compound	volume of the conventional unit cell (measured) [Å³]
ZrZn2 (cubic, Fd-3m, 24 atoms per cell)	406.9